## Mn9O8F2 [C2]
r2SCAN+U results
unit cell volume: 493.2 Å³
number of atoms in the cell: 38

## silicon ditelluride (SiTe₂) [I4/mcm, no. 140]
HSE06+D3 results
unit cell volume (12 atoms): 469.7 Å³

## GaNbO4 [Pnc2]
MS2 results
unit cell volume: 128.8 Å³
number of atoms in the cell: 12

## CaBe₅P₄ (calcium beryllium phosphide) [P3̄m1, no. 164]
GGA-PBEsol results
unit cell volume: 137.9 Å³
number of atoms in the cell: 10

## CuSbS [Pnma, no. 62]
r2SCAN+rVV10 results
unit cell volume: 265.8 Å³
number of atoms in the cell: 12

## intermetallic Nd₃Ni₂Sn₇ [Cmmm, no. 65]
GGA-PBE results
unit cell volume: 584.9 Å³
number of atoms in the cell: 24
volume per atom: 24.37 Å³

## wurtzite zinc selenide [P6₃mc, no. 186]
r²SCAN results
unit cell volume: 91.06 Å³
number of formula units Z: 2
volume per atom: 22.77 Å³

## face-centered cubic palladium
r²SCAN results
unit cell volume (4 atoms): 60.27 Å³
volume per atom: 15.07 Å³

## ordered Cs₀.₅Li₀.₅TaO₃ [Fm3̄m, no. 225]
SevenNet-l3i5 (machine-learned potential) results
unit cell volume: 533.5 Å³
number of atoms in the cell: 40

## intermetallic LaNi₂Ga₂ [Fddd, no. 70]
r²SCAN results
unit cell volume (40 atoms): 708.4 Å³
volume per atom: 17.71 Å³

## In3GaP4 [P-4m2]
PET-OMAD-S (machine-learned potential) results
unit cell volume: 192.2 Å³
number of formula units Z: 1

## BaPdSnGe₂ (barium palladium tin germanide) [I4mm, no. 107]
r²SCAN results
unit cell volume (10 atoms): 236.9 Å³